DFT-r2SCAN run on Y3Ni4Ge4 in No. 71 finished: unit cell volume (Z = 2) = 381.9 Å³
PBE+D3(BJ) run on GaAlB2N4 in P3m1 finished: unit-cell volume = 81.35 Å³, number of atoms in the cell = 8
PET-OMat-S (machine-learned potential) run on M-Nb2O5 in No. 139 finished: cell volume V = 1667 Å³, number of formula units Z = 16
DFT-PBEsol run on Ca2CuO3 in No. 71 finished: conventional cell volume = 146.5 Å³, number of formula units Z = 2
DFT (LDA) run on Ru2AlGa in No. 123 finished: volume of the conventional unit cell = 52.00 Å³, number of formula units Z = 1
PBEsol+D3 run on Ca2AuN in No. 63 finished: unit cell volume (16 atoms) = 301.2 Å³
DFT-PBEsol run on LaBi2Sb2 in No. 63 finished: volume of the conventional unit cell = 582.4 Å³, number of formula units Z = 4, volume per atom = 29.12 Å³
DFT-r2SCAN run on SmNbO4 in No. 15 finished: unit cell volume (24 atoms) = 310.6 Å³